DFT results

## Ge3Te2Se in P3m1, trigonal
r2SCAN and r2SCAN+rVV10 results
max. polar LO freq.: 193 cm^-1

## BaZrTeO6 in P-31c
DFT-r2SCAN results
vibrational Helmholtz energy A_vib at 50 K: 66 meV atom⁻¹
vibrational Helmholtz energy A_vib at 100 K: 63 meV atom⁻¹
vibrational Helmholtz energy A_vib at 200 K: 52 meV atom⁻¹
vibrational Helmholtz energy A_vib at 298 K: 34 meV atom⁻¹
vibrational Helmholtz energy A_vib at 600 K: -59 meV atom⁻¹
vibrational Helmholtz energy A_vib at 1000 K: -237 meV atom⁻¹

## Au2AgAl in Imm2, orthorhombic
DFT-r2SCAN results
imaginary part of the dielectric constant due to interband transitions at 0.5 eV: 51
imaginary part of the dielectric constant due to interband transitions at 0.75 eV: 60
imaginary part of the dielectric constant due to interband transitions at 1 eV: 52
imaginary part of the dielectric constant due to interband transitions at 1.25 eV: 40
imaginary part of the dielectric constant due to interband transitions at 1.5 eV: 27
imaginary part of the dielectric constant due to interband transitions at 2 eV: 14

## Hf2ZrMn in P4/mmm, tetragonal
DFT-r2SCAN results
net spin moment: 0.00 Bohr magnetons per atom

## BaMgO2 in P4/mmm, tetragonal
HISS results
elastic constant C33: 188.9 GPa
elastic constant C44: 57.44 GPa
Poisson's ratio (Hill): 0.271
speed of sound (longitudinal, polycrystalline): 5.954 km s⁻¹
S-wave velocity of the polycrystalline material: 3.338 km s⁻¹
Debye temperature from elastic constants: 435.2 K

## Nb4P3N in P-6m2, hexagonal
r2SCAN+rVV10 results
net spin moment: 0.00 Bohr magnetons per atom

## V2ZnC in R3m, rhombohedral
DFT-r2SCAN results
lightness in the CIE L*a*b* color space: 78
CIELAB red-green coordinate a*: -4
b* value: 1
CIELAB chroma C*: 4

## ScPtB4 in Pbam, orthorhombic
DFT-r2SCAN results
electric field gradient Vzz at Sc: 0.50 ×10²¹ V/m²
electric field gradient asymmetry η at the scandium nucleus: 0.72
absolute value of eQV_zz/h at the scandium nucleus: 2.63 MHz
highest ν_NQR(Sc): 0.533 MHz

## Sr3ZnPtO6 in R-3c, rhombohedral, Pt-on-Zn antisite, growth conditions giving the lowest defect formation energy
r2SCAN with HSE06 band edges results
defect formation energy of the +2 charge state for EF at the valence band edge: -0.99 eV
defect formation energy of the -1 charge state for EF at the valence band edge: 3.71 eV
defect formation energy of the -2 charge state for EF at the valence band edge: 7.38 eV

## Ag2P3 in C2/m, monoclinic, H at an interstitial site
DFT-HSE06 results
transition level ε(1+/0) measured from the VBM: 1.00 eV
transition level ε(1+/0) measured down from the CBM: 0.01 eV

## Ca2Al3Si5 in Pm, monoclinic
DFT-r2SCAN results
intermediate principal plasma energy normalized to the largest: 0.85
solar absorptance αs (flat surface): 55 %
T_vis (daylight, 10 nm thick film): 29 %
LSPR quality factor −ε′/ε″ (λ = 250 nm): 0.78
R(250 nm): 64 %
difference in reflectivity between polarization directions at a wavelength of 250 nm: 1 points

## Si2ON2 in Cmc21, B on Si's site
DD-RSH-CAM results
remark: further charges may be stable
zero-phonon transition energy for electron capture by the q = 0 defect: 5.89 eV
Franck–Condon relaxation energy on electron trapping by the 0 charge state: 1.23 eV
average phonon energy for electron capture in charge state 0: 103 meV
lower bound on the Huang–Rhys factor S for electron capture in charge state 0: 11.9
classical nonradiative multiphonon (NMP) barrier for electron capture in charge state 0: 4.40 eV
PL peak position for radiative electron capture by the 0 charge state: 4.65 eV

## Au2InGaTe4 in I-4
r2SCAN+rVV10 results
stiffness coefficient c16: -0.2 GPa

## ordered GeSe0.75S0.25 in P-1, triclinic, Ge 3d level, reference: germanium, in space group 227
DFT-r2SCAN results
electron binding energy with the valence band edge Ev taken as zero: 29.83 eV
chemical shift of the core level: 0.47 eV
initial-state contribution to the binding energy shift: 0.07 eV
relaxation contribution to the binding energy shift: 0.40 eV

## Co2Ni9Pd in P4/mmm, tetragonal
DFT-r2SCAN results
d ln M/d ln V: 0.54
bulk modulus: 210 GPa

## V5Mo4Pd in P4/mmm, tetragonal
DFT-r2SCAN results
saturation magnetisation μ_0M_s: 0.13 T
spin polarization P at the Fermi energy: 27 %

## cubic lanthanum antimonide (100) grown on rhombohedral trinickel diselenide (10-11)
r2SCAN+rVV10 results
work of separation W_sep: 1.03 J/m^2
shortest film–substrate distance: 2.64 angstrom
contact potential difference V_CPD: -0.70 eV

## Cu2CdSnSeS3 in Cm, monoclinic
r2SCAN with spin–orbit coupling results
remark: The undoped crystal's own electrons and holes change the coefficient by 10 μV/K or more up to 10¹⁸ per cm³ at 300 K, up to 10¹⁹ at 600 K and up to 10²⁰ at 900 K, and the second set's often at heavier doping and lower temperature too. Those values, of which some even have their sign reversed, hang on the gap, and on giving electrons and holes the same relaxation time. r2SCAN usually makes a gap too narrow. HSE06 gives these bands a gap of 0.97 eV
electrical conductivity per relaxation time σ/τ of the undoped material at room temperature: 0.026 ×10¹⁸ per Ω m s
electrical conductivity per relaxation time σ/τ of the undoped material at 600 K: 0.52 ×10¹⁸ per Ω m s
electrical conductivity per relaxation time σ/τ of the undoped material at 900 K: 1.6 ×10¹⁸ per Ω m s

## ordered NiTe0.5Se0.5 in Amm2, orthorhombic
DFT-r2SCAN results
Drude plasma frequency: 4.00 eV
Fermi-surface rms average of vF: 4.65 ×10⁵ m/s
ρλ: 15.0 ×10⁻¹⁶ Ω m²
ωp,min: 2.63 eV
plasma frequency along the direction where it is highest: 5.15 eV
ρ × λ (best axis): 9.77 ×10⁻¹⁶ Ω m²

## Cu2HgSiSe2S2 in C2, monoclinic
DFT-r2SCAN results
cell volume per atom: 20.8 Å³ per atom

## C17H12N2O4 in P-1, triclinic
r2SCAN+rVV10 results
ΔEf: -0.11 eV per atom

## ordered Mg0.25Cd0.5Zn0.25Te in I-4, tetragonal, conduction electrons
HSE06 with spin–orbit coupling results
S (900 K, doping 1e+18 cm⁻³): -384 μV K⁻¹
S (900 K, doping 1e+19 cm⁻³): -198 μV K⁻¹
S (900 K, doping 1e+20 cm⁻³): -85 μV K⁻¹

## TaFe6Al in P4/mmm, tetragonal
PET-OMat-S (machine-learned potential) results
elastic constant C11: 150.8 GPa
elastic constant C12: 198.7 GPa
elastic constant C13: 124.0 GPa
elastic constant C33: 177.4 GPa
elastic constant C44: 64.91 GPa

## K2AgI3 in Pnma, orthorhombic
r2SCAN+rVV10 results
per-atom electron population of the occupied K(3p) states: 6.0
potassium 3p band centre (filled states only, valence band top at zero): -13.03 eV
per-atom electron population of the occupied Ag(4d) states: 10
silver 4d band centre (filled states only, valence band top at zero): -2.61 eV
per-atom electron population of the occupied I(5p) states: 5.6
iodine 5p band centre (filled states only, valence band top at zero): -1.44 eV

## YZr2Cu4Ge4 in Immm
DFT-r2SCAN results
Drude plasma frequency: 3.19 eV
Fermi-surface rms average of vF: 4.19 ×10⁵ m/s
ρλ: 22.4 ×10⁻¹⁶ Ω m²
ωp,min: 2.57 eV
plasma frequency along the direction where it is highest: 3.67 eV
ρ × λ (best axis): 15.2 ×10⁻¹⁶ Ω m²

## SrCo2Sn2 in I4/mmm, tetragonal
BEEF-vdW results
cell volume per atom: 21.8 Å³ per atom

## Zr4Cu in C2/m
DFT-r2SCAN results
average distance from the Cu site to its 12 nearest neighbors: 3.049 angstrom

## amorphous germanium-selenium (27 at.% Ge and 73 at.% Se)
r2SCAN+rVV10 results
remark: a learned potential made the glass
density: 4.096 g cm⁻³
Young's modulus: 14.193 GPa
average coordination number: 2.540
mean bond length ⟨d⟩: 2.375 angstrom
formation energy per atom (E_form): -0.164 eV per atom

## Cr3Mn5 in Cmmm, orthorhombic
DFT-r2SCAN results
Fermi-level DOS projected onto Cr 3d orbitals (per eV per Cr atom): 0.47
Fermi-level DOS projected onto Mn 3d orbitals (per eV per Mn atom): 0.32

## cubic PbVO3, cell parameters taken from BaVO3
LDA (VWN) results
DOS near EF (about ±0.2 eV): 0.399 states/eV per atom
spin polarization near the Fermi level: 15.52 %
largest atomic spin magnetic moment: 0.296 μ_B

## V2CrIr5 in Pbam, orthorhombic
DFT-r2SCAN results
absolute value of eQV_zz/h at the chromium nucleus: 7.37 MHz
highest ν_NQR(Cr): 3.76 MHz

## LiCe2Br8 in C2/m, monoclinic
r2SCAN+rVV10 results
theoretical band-gap energy: 0.00 eV